First-principles data

Q: What does HSE06 give for Zr2Ta2Au (I4/mmm) (remark: doubtful: it includes the strain energy of another functional's geometry)?
A: The formation enthalpy is -0.21 eV per atom.